crystal	space group	system	method	result
SrAl2Ge2O8	P-3	electrons	HSE06 + SOC	max. power factor/τ (T = 300 K) 2.8 ×10¹⁰ W/(m K² s); max. power factor/τ (T = 600 K) 7.7 ×10¹⁰ W/(m K² s); max. power factor/τ (T = 900 K) 14 ×10¹⁰ W/(m K² s)
Ni5O5·H2O	P-1	-	r²SCAN+U+rVV10	largest site-resolved magnetic moment 1.66 μB; Js 0.00 T; ferromagnetic stabilization energy relative to the lowest competing magnetic order -108 meV per magnetic atom
BaAgNiF6	C2	-	PBEsol	atomic volume 16 Å³/atom
Ta2MoIr	Fm-3m	-	HSE06	lowest optical phonon frequency at Γ (imaginary shown as negative) 139.3 cm^-1